Within HSE06 + spin-orbit coupling, hole transport in monoclinic aluminum niobate [C2/m, #12] is found to have a Seebeck coefficient at room temperature and a carrier concentration of 1e+18 cm⁻³ of 723 μV K⁻¹, a Seebeck coefficient at room temperature and a carrier concentration of 1e+19 cm⁻³ of 525 μV K⁻¹, a Seebeck coefficient at room temperature and a carrier concentration of 1e+20 cm⁻³ of 329 μV K⁻¹ and a Seebeck coefficient at room temperature and a carrier concentration of 1e+21 cm⁻³ of 149 μV K⁻¹. GeV3O9 [Cc, #9] was studied in r2SCAN+U and HSE06, where its highest LO frequency of the IR-active modes equals 1020 1/cm.